Co4LiP12 in Im-3; r²SCAN; unit cell volume (34 atoms): 460.0 Å³
P2S3 in C2/m; PBE+D3(BJ); unit cell volume (Z = 4): 373.4 Å³; volume per atom: 18.67 Å³
K3N8Si2W2 in P-4; r²SCAN; unit cell volume (Z = 1): 261.9 Å³
AgCTi2 in R-3m; r²SCAN; unit cell volume (hexagonal axes): 513.7 Å³; number of formula units Z: 9; volume per atom: 14.27 Å³
B2PN in P-4m2; MACE-MPA-0 (machine-learned potential) (remark: doubtful: it relaxed to a cell whose proportions differ from the given one's by over 8%); unit cell volume: 35.25 Å³; number of atoms in the cell: 4
BiIn2NiPd in P3m1; r²SCAN; unit cell volume (5 atoms): 103.0 Å³
ordered SrTe0.5S0.5 in P4/mmm; r2SCAN+rVV10; unit cell volume (4 atoms): 129.7 Å³
MoSTe in P63mc; PBE+D3(BJ); unit cell volume (6 atoms): 121.6 Å³
NV4 in Pm-3m; HSE; unit cell volume: 58.36 Å³; number of atoms in the cell: 5; volume per atom: 11.67 Å³
Be4NiO3 in P-4m2; r²SCAN; unit cell volume: 236.8 Å³; number of formula units Z: 4
BiSbZnZr6 in P-6; r²SCAN; unit cell volume: 201.2 Å³; number of atoms in the cell: 9
O12Rb2Se4Zn3 in P21/c; BEEF-vdW; unit cell volume: 1602 Å³; number of formula units Z: 4